Simulation summary

Calculations on Ta5Nb2 (R-3m) with PET-OMAD-S (machine-learned potential) yield a lowest optical phonon at the zone centre (negative if imaginary) of 66.13 cm⁻¹.
Calculations on RuB (P6₃/mmc) with SOGGA yield a lowest optical phonon at the zone centre (negative if imaginary) of 210.8 cm⁻¹.
With PET-OMat-S (machine-learned potential), we obtain for ordered Hf₀.₅Ti₀.₅Au (P4mm) (at 10 GPa) a lowest optical phonon at the zone centre (negative if imaginary) of 106.5 cm⁻¹.
With DFT (PBEsol), we obtain for RbAlPH (P63mc) (+3% biaxial strain in the (0001) plane) a lowest optical phonon at the zone centre (negative if imaginary) of 62.03 cm⁻¹.
With SevenNet-l3i5 (machine-learned potential), we obtain for Zr₂Se (P3̄m1) a lowest optical phonon at the zone centre (negative if imaginary) of 110.5 cm⁻¹.
With MACE-MPA-0 (machine-learned potential), we obtain for ZnZrSc₂ (P4mm) a lowest optical phonon at the zone centre (negative if imaginary) of 112.3 cm⁻¹.
With PET-OMat-S+D3(BJ) (machine-learned potential), we obtain for InSbS₃ (Cmc2₁) (+2.4% uniaxial strain along [010]) a lowest optical phonon at the zone centre (negative if imaginary) of 31.27 cm⁻¹.
With DFT (r2SCAN), we obtain for ScSbNi₂O₆ (R3) (remark: not the ground state) a lowest optical phonon at the zone centre (negative if imaginary) of 176.2 cm⁻¹.